First-principles data

Cd3ZnRhSc in R3m / AM05 / volume of the unit cell (hexagonal axes): 319.9 Å³ / number of formula units Z: 3
RaBa3F8 in Pm-3m / r2SCAN meta-GGA / unit-cell volume: 243.4 Å³ / number of formula units Z: 1
BiLi in P6_3/mmc / DFT (PBEsol) / unit cell volume (4 atoms): 89.78 Å³
ordered Cd0.25Hg0.75Te in I-42m / MS-PBEl / cell volume (16 atoms): 564.6 Å³